Computed values

monoclinic ZrO₂ (No. 14), Ti dopant on a Zr site complexed with a Sr dopant on a Zr site by DFT-HSE06 -> Eb (Fermi energy at mid-gap, positive = bound) 0.51 eV, Eb (Fermi energy at the conduction band edge, positive = bound) -0.23 eV